Computed values

## rock-salt zinc monoxide (Fm-3m)
r2SCAN meta-GGA results
Fröhlich-model mass m* of valence-band holes: 1.2 m0
Fröhlich effective mass for electrons: 0.22 m0

## ZrHf3O8 (P1)
r2SCAN meta-GGA results
Fröhlich-model mass m* of valence-band holes: 2.3 m0
Fröhlich effective mass for electrons: 2.3 m0